Computed values

Sr5CaMg6 in Immm
functional: r2SCAN
bulk modulus K: 21 GPa

TiFeCoGa in F-43m, n-type carriers
functional: r2SCAN with spin–orbit coupling
remark: The undoped crystal's own electrons and holes change the coefficient by 10 μV/K or more up to 10²⁰ per cm³ at 300 K, up to 10²¹ at 600 K and up to 10²¹ at 900 K, and the second set's often at heavier doping and lower temperature too. Those values, of which some even have their sign reversed, hang on the gap, and on giving electrons and holes the same relaxation time. HSE06 gives these bands a gap of 1.01 eV
absolute Seebeck coefficient S(T = 900 K) at doping level N = 1e+18 cm⁻³: 25 μV K⁻¹
absolute Seebeck coefficient S(T = 900 K) at doping level N = 1e+19 cm⁻³: 22 μV K⁻¹
absolute Seebeck coefficient S(T = 900 K) at doping level N = 1e+20 cm⁻³: -6 μV K⁻¹
absolute Seebeck coefficient S(T = 900 K) at doping level N = 1e+21 cm⁻³: -161 μV K⁻¹

K2CaRhO4 in P2/m
functional: r2SCAN
Ca 3d PDOS at EF (states/eV/Ca atom): 0.041
Rh 4d PDOS at EF (states/eV/Rh atom): 1.38
O 2p PDOS at EF (states/eV/O atom): 0.30

SrAuBi(11-20) in P6_3mc, slab thickness = 9.6 Å
functional: r2SCAN
surface IP: 3.44 eV

Rb2PmTbO4 in P2/m
functional: r2SCAN
energy separation between the two highest valence bands: 0.00 eV

SrCu(SO4)2 in P-1
functional: r2SCAN
maximum phonon frequency: 1228 cm-1
maximum ωLO(Γ): 1226 cm-1
first moment of the normalized phonon density of states: 478 cm-1
Debye temperature from the mean lattice vibrational frequency: 917 K
widest phononic band gap: 316 cm-1
phonon zero-point energy EZP: 88.9 meV per atom

Ti2CoCu in I4/mmm
functional: r2SCAN
atomic volume: 13.7 Å3/atom

K2LiMoCl6 in R-3m
functional: r2SCAN+U+rVV10
hole effective mass mh* in the (001) plane: 3.1 m_e
hole effective mass along c: 8.3 m_e

Y2Ni3RhAs4 in P-4m2
functional: r2SCAN
⟨q_Bader⟩(Y): 1.77 e
⟨q_Bader⟩(Ni): -0.19 e
⟨q_Bader⟩(Rh): -0.60 e
⟨q_Bader⟩(As): -0.59 e

TlIF6 in R-3m
functional: r2SCAN
harmonic mean of the directional hole effective masses: 4.046 m_e
median energy of optical transitions: 8.256 eV

BaPdGeSi2 in I4mm
functional: r2SCAN
average volume of barium atoms by Bader partitioning: 24.1 Å3
average volume of palladium atoms by Bader partitioning: 21.7 Å3
average volume of germanium atoms by Bader partitioning: 21.6 Å3
average volume of silicon atoms by Bader partitioning: 17.9 Å3

cubic BaZrO3 in Pm-3m, neutral vacant Ba site, Ba-rich chemical potentials
functional: r2SCAN
formation energy before geometry optimization: 10.43 eV
variation of the total magnetic moment: 1.9 Bohr magnetons